formula; space group; functional; upper-to-lower edge frequency ratio of the lowest phonon band gap (machine-learning potential, 1 if no gap); ZPE (MLIP) [meV atom⁻¹]; S_vib (298 K, MLIP) [J/(mol K)]
monoclinic In₂HfO₅; P2₁/c, monoclinic; PET-MAD, harmonic, on a structure that the potential relaxed and DFT didn't; 1; 62.4; 164.8